{"compound": "paramontroseite vanadium(IV) oxide", "system": "at 600 K", "method": "r2SCAN+U", "upper cut-off frequency enclosing 50% of the integrated spectral thermal conductivity κ(ω) [cm-1]": 87, "upper cut-off frequency enclosing 90% of the integrated spectral thermal conductivity κ(ω) [cm-1]": 266}
{"compound": "Li8Sr3Ca3CuP3N12", "space_group": "P21", "method": "hybrid DFT (HSE06)", "ΔHf [eV per atom]": -0.85}
{"compound": "Nb₅Pd", "space_group": "Cmmm", "system": "-2% biaxial strain in the (010) plane", "method": "DFT (r2SCAN)", "lowest zone-centre optic mode frequency (negative when imaginary) [cm-1]": 114.0}
{"compound": "Sn₃Ti₅", "space_group": "P6₃/mcm", "method": "DFT (LDA)", "magnetic moment [μ_B/atom]": 0.00}
{"compound": "Al₅MnNiZr", "space_group": "I4mm", "method": "DFT (r2SCAN)", "logarithmic volume derivative of the magnetic moment": 1.19}
{"compound": "BaCoSb₂", "space_group": "Cmcm", "method": "r2SCAN+rVV10", "shortest Co–Sb bond length [Å]": 2.49, "shortest Ba–Sb bond length [Å]": 3.54}
{"compound": "In2Ga3PAs4", "space_group": "R3m", "method": "DFT (r2SCAN)", "lowest zone-centre optic mode frequency (negative when imaginary) [cm-1]": 37.73}
{"compound": "BaGa2O3S", "space_group": "Imm2", "method": "DFT (r2SCAN)", "incompressibility [GPa]": 70}
{"compound": "AsCdP", "space_group": "I2₁2₁2₁", "system": "O-for-P substitution, in the growth that favours it most", "method": "r2SCAN with HSE06 band edges", "remark": "further charges may be stable", "formation energy (EF = Eg/2) [eV]": 2.12}
{"compound": "As₃KMg₄", "space_group": "P4/mmm", "method": "DFT-PBEsol", "hole effective mass mh* harmonically averaged over directions [m_0]": 0.600, "VRH shear modulus G [GPa]": 9.21, "polycrystalline Young's modulus (Hill) [GPa]": 24.87, "C11 [GPa]": 81.46, "C12 [GPa]": 12.74}
{"compound": "Ba₂Rh(1 0 1) surface", "space_group": "P4₂/mnm", "system": "7.7 Å film", "method": "DFT-PBEsol", "surface energy per unit area [J m-2]": 0.45}
{"compound": "NiGaV3Se8", "space_group": "R3m", "system": "at 300 K", "method": "DFT (r2SCAN)", "upper cut-off frequency enclosing 50% of the integrated spectral thermal conductivity κ(ω) [cm-1]": 35, "upper cut-off frequency enclosing 90% of the integrated spectral thermal conductivity κ(ω) [cm-1]": 71}